formula, symmetry, method, remark, result
Co2Mg2Sc5, Cmce, r²SCAN, -, net magnetic moment 0.00 μB per formula unit
SnNaB3, R-3m, r²SCAN, -, total spin moment 0.00 μB per formula unit
TiGa3O6, R3, WC, another spin order may be lower, magnetic moment 0.94 μB/formula unit
ScRhH3, Cmcm, r²SCAN, -, total magnetic moment 0.00 μB per formula unit
Mn2BiScO6, R3, PBE, -, magnetic moment per formula unit 2.0 μB
Ni2MnCo3Fe2, Pmmm, r²SCAN, another spin order may be lower, total spin moment per formula unit 15.47 μB
Ba4KB3N6, Im-3m, r²SCAN, -, net magnetic moment 0.00 μB/formula unit
C14 TiZn2, P63/mmc, r²SCAN, -, magnetic moment per formula unit 1.38 μB
AlH3, Cmcm, r²SCAN, -, net magnetic moment 0.00 μB/formula unit
CoCuBe2, P4/mmm, r²SCAN, -, magnetic moment per formula unit 0.00 μB
CrPt6Cu, Fm-3m, r²SCAN, other calculations of this phase find no net moment, magnetic moment 2.98 μB per formula unit
Fe2LaPN, Cmcm, r²SCAN, -, magnetic moment 0.00 μB per formula unit